First-principles data

Calculations on rhombohedral ordered Sn<sub>0.5</sub>Ge<sub>1.5</sub>Pb<sub>5</sub> [#160] with PET-MAD-S 1.6 (machine-learned potential) yield an energy of formation of 0.21 eV per atom.

Calculations on tetragonal MnFeGa<sub>2</sub> [#123] with DFT (r2SCAN) yield an energy of formation of -0.18 eV per atom.

With DFT (r2SCAN), we obtain for Mo6RuGa [Pm-3] an energy of formation of -0.03 eV per atom.

With SCAN, we obtain for tetragonal BaMn<sub>2</sub>P<sub>2</sub> [#139] an energy of formation of -1.00 eV per atom.

Calculations on Sn4C5 [C2/m] with SevenNet-l3i5 (machine-learned potential) yield an energy of formation of 1.54 eV per atom.

Calculations on tetragonal Sr<sub>4</sub>BiAsO [#107] with r2SCAN+rVV10 yield an energy of formation of -1.81 eV per atom.

With vdW-DF-C09, we obtain for Y4Se3S3 [Pmc21] (remark: doubtful: it includes the strain energy of another functional's geometry) an energy of formation of -2.23 eV per atom.

Calculations on tetragonal Y<sub>5</sub>RhIr<sub>4</sub> [#123] with DFT (r2SCAN) yield an energy of formation of -0.87 eV per atom.